Crystal & Symmetry & Functional & Result \\
\hline
Al2GaN3 & P-3m1 & PET-OMAD-S (machine-learned potential) & lowest ω_opt(Γ) (< 0 if imaginary) 166.3 cm⁻¹; αV/3 (300 K) 7.119 ×10⁻⁶ K⁻¹; linear thermal expansivity normal to the c-axis at 300 K 8.269 ×10⁻⁶ K⁻¹; αc at 300 K 4.819 ×10⁻⁶ K⁻¹; mean Gruneisen parameter ⟨γ⟩ (300 K) 1.675; Cp(300 K) 106.92 J/(mol K) \\
Y₂SSe₂ & Immm, #71 & r2SCAN meta-GGA & lowest ω_opt(Γ) (< 0 if imaginary) 92.88 cm⁻¹; αV/3 (300 K) 9.044 ×10⁻⁶ K⁻¹; mean Gruneisen parameter ⟨γ⟩ (300 K) 0.894; Cp(300 K) 119.25 J/(mol K); S(298.15 K) 177.65 J/(mol K) \\